{"compound": "Ga₄AsP₂Bi", "space_group": "P-42m", "method": "SG4", "conventional cell volume [Å³]": 185.1, "number of atoms in the cell": 8, "volume per atom [Å³]": 23.14}
{"compound": "thallium barium bismuth oxide (TlBa₂BiO₆)", "space_group": "P2₁/c", "method": "DFT (r2SCAN)", "conventional cell volume (20 atoms) [Å³]": 317.6}
{"compound": "TiReMoS3Se3", "space_group": "Cm", "method": "DFT (LDA)", "conventional cell volume [Å³]": 327.3, "number of atoms in the cell": 18, "volume per atom [Å³]": 18.18}
{"compound": "nickel indium oxide (NiInO₃)", "space_group": "R3", "method": "r²SCAN+U", "conventional cell volume (hexagonal axes, 30 atoms) [Å³]": 327.0}
{"compound": "tantalum phosphide (TaP)", "space_group": "I4₁md", "method": "vdW-DF2", "conventional cell volume (Z = 4) [Å³]": 135.8, "volume per atom [Å³]": 16.97}
{"compound": "potassium thallium copper chloride (KTlCu₂Cl₄)", "space_group": "I222", "method": "DFT (r2SCAN)", "conventional cell volume [Å³]": 426.7, "number of formula units Z": 2}
{"compound": "Ru₂LaSi₂B", "space_group": "P4/mmm", "method": "DFT (r2SCAN)", "conventional cell volume (6 atoms) [Å³]": 93.73}
{"compound": "Fe-Pt-Au compound FePt₂Au₃", "space_group": "Cm", "method": "DFT (r2SCAN)", "conventional cell volume [Å³]": 192.6, "number of atoms in the cell": 12}
{"compound": "URuSb2", "space_group": "P4/nmm", "method": "MS0", "remark": "doubtful", "conventional cell volume [Å³]": 170.4, "number of formula units Z": 2}
{"compound": "barium palladium sulfide (Ba₆Pd₂S)", "space_group": "P2₁/c", "method": "DFT (r2SCAN)", "conventional cell volume (18 atoms) [Å³]": 784.8, "volume per atom [Å³]": 43.60}
{"compound": "Sc2PdCu2", "space_group": "P4/mbm", "method": "DFT (r2SCAN)", "conventional cell volume [Å³]": 165.4, "number of formula units Z": 2}
{"compound": "MnBO₃", "space_group": "C2/c", "method": "r²SCAN+U", "conventional cell volume [Å³]": 183.0, "number of formula units Z": 4}
{"compound": "titanium tantalum carbide (Ti₄Ta₂C₅)", "space_group": "C2/m", "method": "DFT (r2SCAN)", "conventional cell volume (Z = 2) [Å³]": 251.9, "volume per atom [Å³]": 11.45}
{"compound": "HfMn3Fe3Si6", "space_group": "P2", "method": "PET-OMat-S (machine-learned potential)", "remark": "not the ground state", "conventional cell volume (Z = 1) [Å³]": 163.0}
{"compound": "iridium germanide (IrGe)", "space_group": "Pnma", "method": "SOGGA", "conventional cell volume (8 atoms) [Å³]": 121.9}
{"compound": "Y-Sc-Ru compound YSc₅Ru₄", "space_group": "P4/mmm", "method": "DFT (r2SCAN)", "conventional cell volume [Å³]": 187.9, "number of formula units Z": 1}
{"compound": "Cs₂GeTe₂S", "space_group": "C2/m", "method": "r²SCAN+rVV10", "conventional cell volume (24 atoms) [Å³]": 984.7}
{"compound": "chalcopyrite CuGaSe2", "space_group": "I-42d", "method": "CHGNet 0.3.0 (machine-learned potential)", "conventional cell volume (16 atoms) [Å³]": 360.6}
{"compound": "Mg-Ru-Al compound MgRuAl", "space_group": "Pmmm", "method": "HISS", "conventional cell volume (Z = 1) [Å³]": 54.32}
{"compound": "In3Ga2AlAs6", "space_group": "Pmm2", "method": "DFT (PBEsol)", "conventional cell volume [Å³]": 303.9, "number of formula units Z": 1}
{"compound": "WSe3", "space_group": "P4/ncc", "method": "PBE+D3(BJ)", "conventional cell volume [Å³]": 446.2, "number of atoms in the cell": 16}
{"compound": "barium strontium ruthenium oxide (BaSrRu₂O₆)", "space_group": "P4/mmm", "method": "LAK", "conventional cell volume [Å³]": 130.5, "number of formula units Z": 1}
{"compound": "silver aluminum telluride (AgAl₃Te₅)", "space_group": "P-4", "method": "r²SCAN+rVV10", "conventional cell volume [Å³]": 553.0, "number of atoms in the cell": 18, "volume per atom [Å³]": 30.72}
{"compound": "TaV2Ni6Mg3", "space_group": "Cmmm", "method": "r²SCAN+rVV10", "conventional cell volume [Å³]": 309.5, "number of formula units Z": 2}